Calculated properties

## cubic strontium oxide (100)/cubic barium stannate (100) stack
r2SCAN+rVV10 results
ideal work of separation (W_sep): 1.38 J/m2
smallest cross-interface atomic separation: 2.22 Å
interface dipole barrier: -2.75 eV

## Fm-3m Al(111) on P63/mmc Ti3Al(0001), fit 2
r2SCAN+rVV10 results
ideal work of separation (W_sep): 3.26 J/m2
smallest cross-interface atomic separation: 2.55 Å
contact potential difference: -0.322 eV